Calculations on LiAl4O5(OH)3 (Cm) with r²SCAN yield a density of 3.25 g/cm^3, an energy relative to competing phases of 22 meV atom⁻¹ and a cohesion energy of 5.45 eV/atom. Calculations on Cu₂CdSiS₄ (I4̄2m) with r²SCAN yield a density of 4.31 g/cm^3, an energy relative to competing phases of -16 meV atom⁻¹ and a cohesion energy of 3.80 eV/atom. Measurements on Cu2CdSiS4 (orthorhombic, Pmn21) find a density of 4.27 g/cm³ (X-ray density). With r²SCAN, we obtain for amorphous Fe85B15 (remark: a learned potential made the glass) a density of 7.42 g/cm^3. With r2SCAN+U, we obtain for ZnFeCrO4 (Imma) a density of 5.34 g/cm^3 and an energy relative to competing phases of 0 meV atom⁻¹.